DFT results

amorphous aluminum hafnium oxide (Hf/(Al+Hf) = 0.41) by r²SCAN+rVV10 (remark: a learned potential made the glass) => vibrational entropy at 300 K 1.94 k_B per atom, zero-point vibrational energy (ZPVE) 80.6 meV/atom
a-Zr-Si-O (cation ratio Zr:Si = 74:26) by r²SCAN+rVV10 (remark: a learned potential made the glass) => vibrational entropy at 300 K 2.12 k_B per atom, zero-point vibrational energy (ZPVE) 77.5 meV/atom
amorphous indium zinc gallium silicon oxide (Zn/(In+Zn+Ga+Si) = 0.18, Ga/(In+Zn+Ga+Si) = 0.11, Si/(In+Zn+Ga+Si) = 0.06) by r²SCAN+rVV10 (remark: a learned potential made the glass) => vibrational entropy at 300 K 2.61 k_B per atom, zero-point vibrational energy (ZPVE) 63.7 meV/atom
amorphous silicon aluminum lithium oxide (Al/(Si+Al+Li) = 0.26, Li/(Si+Al+Li) = 0.12) by r²SCAN+rVV10 (remark: a learned potential made the glass) => vibrational entropy at 300 K 1.72 k_B per atom, zero-point vibrational energy (ZPVE) 98.9 meV/atom
a-Te-As (46 at.% As, balance Te) by r²SCAN+rVV10 (remark: a learned potential made the glass) => vibrational entropy at 300 K 5.57 k_B per atom, zero-point vibrational energy (ZPVE) 21.3 meV/atom
amorphous indium zinc zirconium oxide (Zn/(In+Zn+Zr) = 0.26, Zr/(In+Zn+Zr) = 0.26) by r²SCAN+rVV10 (remark: a learned potential made the glass) => vibrational entropy at 300 K 2.66 k_B per atom, zero-point vibrational energy (ZPVE) 60.9 meV/atom
a-Si<sub>0.863</sub>N<sub>0.138</sub>:H (20 at.% H, density 2.355 g/cm³) by r²SCAN+rVV10 (remark: a learned potential made the glass) => vibrational entropy at 300 K 1.88 k_B per atom, zero-point vibrational energy (ZPVE) 101 meV/atom
amorphous hafnium aluminum lanthanum silicon oxide (Al/(Hf+Al+La+Si) = 0.44, La/(Hf+Al+La+Si) = 0.05, Si/(Hf+Al+La+Si) = 0.05) by r²SCAN+rVV10 (remark: a learned potential made the glass) => vibrational entropy at 300 K 2.08 k_B per atom, zero-point vibrational energy (ZPVE) 78.3 meV/atom